DFT results

Formula, Space group, Theory, Remark, Result
USrO4, R-3m, r²SCAN, -, "cell volume V (hexagonal axes, 18 atoms) 247.0 Å³; volume per atom 13.72 Å³"
AlYCaO4, R3m, r²SCAN, -, "volume of the unit cell (hexagonal axes, 21 atoms) 279.5 Å³; volume per atom 13.31 Å³"
NbTiHf2N4, P2/m, HSE, -, unit cell volume 86.30 Å³; number of atoms in the cell 8; volume per atom 10.79 Å³
Ce, Cmcm, GGA-PBEsol, -, unit-cell volume 95.99 Å³; number of atoms in the cell 4
IrSc6Sb2, P-62m, r²SCAN, -, unit cell volume 201.7 Å³; number of formula units Z 1
ReTe2, P63/mmc, LDA, -, volume of the unit cell (Z = 2) 148.4 Å³
InCuNiTi, F-43m, GGA-PBEsol, -, conventional cell volume 226.3 Å³; number of atoms in the cell 16
RbNi2Se3, R-3m, r²SCAN, -, "volume of the conventional unit cell (hexagonal axes, Z = 6) 870.5 Å³"
ordered ZrIn0.5Ga0.5, Cmmm, GGA-PBEsol, -, cell volume 158.4 Å³; number of atoms in the cell 8
Sn3Pu, Pm-3m, SCAN+rVV10, not the ground state, unit cell volume 98.31 Å³; number of formula units Z 1; volume per atom 24.58 Å³
AlIn2P3, P3m1, GGA-PBEsol, -, unit cell volume (Z = 1) 142.1 Å³; volume per atom 23.68 Å³
Sn2AgMgSr, I-4m2, PBEsol+D3(BJ), -, unit cell volume 244.9 Å³; number of atoms in the cell 10